Calculations on an YNiIn(10-10) slab (P-62m) (19.1 Å film) with GGA-PBEsol yield an electronic DOS in a window of about ±0.2 eV centered on the Fermi energy of 0.846 states/eV per atom.
Calculations on TiMoSi₂C₄ (P3m1) (at 4 GPa) with DFT-LDA yield an electronic DOS in a window of about ±0.2 eV centered on the Fermi energy of 0.264 states/eV per atom.
With r²SCAN+rVV10, we obtain for NiCu₆Al (P4/mmm) an electronic DOS in a window of about ±0.2 eV centered on the Fermi energy of 0.402 states/eV per atom.
With r²SCAN, we obtain for SrHfP₂ (R-3m) an electronic DOS in a window of about ±0.2 eV centered on the Fermi energy of 0.100 states/eV per atom, a directionally averaged bare plasma frequency of 1.706 eV, a basal-plane Drude plasma energy ħω_p of 1.813 eV, an intraband plasma energy for polarisation parallel to the c axis of 1.469 eV, a direction-averaged ρλ of 90.01 10⁻¹⁶ Ω m² and a bulk resistivity × MFP, basal plane of 83.01 10⁻¹⁶ Ω m².